Calculated properties

formula  space group  method  volume of the unit cell [Å³]  number of atoms in the cell
Al₄Ge₃Os₈Si₆  Cc  DFT (r2SCAN)  1205  84